First-principles data

When Mg3N2 (space group P-3m1, No. 164) is calculated with r2SCAN meta-GGA, the unit cell volume is 56.90 Å³ and the number of atoms in the cell is 5.
When Cs2PdAs2 (space group Cmcm, No. 63) is calculated with r²SCAN+rVV10, the unit cell volume (Z = 4) is 662.6 Å³ and the volume per atom is 33.13 Å³.
We ran r2SCAN meta-GGA on AlAg (space group Pmma, No. 51) and found that its unit cell volume (4 atoms) is 65.11 Å³ and its volume per atom is 16.28 Å³.
We ran PET-OMat-S (machine-learned potential) on Cu2SiSe3 (space group Cmc21, No. 36) and found that its unit cell volume (24 atoms) is 510.8 Å³ and its volume per atom is 21.28 Å³.
We ran r²SCAN+rVV10 on Hf(SO4)(TeO3) (space group P3, No. 143) and found that its unit cell volume (10 atoms) is 152.1 Å³.
When InAuSb2 (space group C2/m) is calculated with DFT (PBE), the unit cell volume (8 atoms) is 203.9 Å³.
When Co4CuIn5 (space group P4/mmm) is calculated with DFT (PBEsol), the unit cell volume is 148.9 Å³, the number of atoms in the cell is 10 and the volume per atom is 14.89 Å³.
We ran r²SCAN+rVV10 on CdGa2SiAs4 (space group I-42m, No. 121) and found that its unit cell volume is 369.6 Å³ and its number of formula units Z is 2.
We ran DFT (PBEsol) on WRuCu2 (space group Ama2, No. 40) and found that its unit cell volume is 207.9 Å³ and its number of formula units Z is 4.
When TeI (space group C2/m, No. 12) is calculated with r²SCAN+D4, the unit cell volume (8 atoms) is 361.8 Å³.
We ran HSE06 hybrid DFT on MnGeO4 (space group Cmmm, No. 65) and found that its unit cell volume (Z = 2) is 110.4 Å³.
When Ti4Mo (space group R-3m, No. 166) is calculated with PET-OMat-S (machine-learned potential), the unit cell volume (hexagonal axes, 15 atoms) is 250.8 Å³.
When Cs2Ce2PuS6 (space group C2/m, No. 12) is calculated with r²SCAN+rVV10, the unit cell volume (Z = 2) is 722.9 Å³ and the volume per atom is 32.86 Å³.
When Ni2AgIn4 (space group R-3m, No. 166) is calculated with MACE-MPA-0 (machine-learned potential), the unit cell volume (hexagonal axes) is 435.5 Å³ and the number of atoms in the cell is 21.
We ran HISS on Rb2ZrClI3Br2 (space group Cm) and found that its unit cell volume is 717.5 Å³ and its number of formula units Z is 2.
When MgZn2Te3 (space group Pmm2, No. 25) is calculated with r2SCAN meta-GGA, the unit cell volume (12 atoms) is 363.2 Å³ and the volume per atom is 30.27 Å³.
When Y2Ni12P7 (space group P-6, No. 174) is calculated with r2SCAN meta-GGA, the unit cell volume is 256.2 Å³ and the number of atoms in the cell is 21.
We ran r2SCAN meta-GGA on Sr3Mg7Ge4 (space group C2/m, No. 12) and found that its unit cell volume (Z = 2) is 676.5 Å³.
When VMoN2 (space group P-6m2) is calculated with DFT (PBEsol), the unit cell volume is 36.57 Å³, the number of atoms in the cell is 4 and the volume per atom is 9.143 Å³.
We ran r2SCAN meta-GGA on Sc6SnAs2S3 (space group C2/m, No. 12) and found that its unit cell volume is 478.3 Å³ and its number of atoms in the cell is 24.
We ran r²SCAN+rVV10 on Sb2TeI2O15 (space group R3c) and found that its unit cell volume (hexagonal axes) is 1373 Å³ and its number of atoms in the cell is 120.
When Ti6Zn2AlIn3 (space group I4mm, No. 107) is calculated with optB88-vdW, the unit cell volume is 416.0 Å³, the number of formula units Z is 2 and the volume per atom is 17.33 Å³.
When β-TaRu is calculated with DFT (PBEsol), the unit cell volume is 30.96 Å³ and the number of atoms in the cell is 2.
We ran HSE06 hybrid DFT on RuGa3 (space group P42/mnm, No. 136) and found that its unit cell volume is 280.1 Å³, its number of atoms in the cell is 16 and its volume per atom is 17.51 Å³.